HSE06 gives NaAg₂PtCl₈ [P2/m] a sizes of the largest moments within atomic spheres (Ag) of 0.20 μB and a sizes of the largest moments within atomic spheres (Cl) of 0.19 μB. HSE06 gives RbKRu₂S₄ [C2] a sizes of the largest moments within atomic spheres (Ru) of 1.23 μB. HSE06 predicts that Li₂MnV(PO₄)₂(OH)₂ [P1̄] has a sizes of the largest moments within atomic spheres (Mn) of 3.38 μB and a sizes of the largest moments within atomic spheres (V) of 1.57 μB. HSE06 predicts that Na₂CeNpBr₈ [P1̄] has a sizes of the largest moments within atomic spheres (Np) of 3.76 μB and a sizes of the largest moments within atomic spheres (Ce) of 0.99 μB.